First-principles data

Q: What does r2SCAN give for ZrTiNbN3 (I4mm)?
A: The cell volume per atom is 11 Å^3/atom.

Task: estimate the r²SCAN with HSE06's opening result for the amorphous-SiO2/mostly crystalline HfO2 interface with an oxide layer of Ti and Ho in a 75:25 ratio (remark: a learned potential made the glass; 4f levels left out).
Answer: calculated slab bandgap 4.268 eV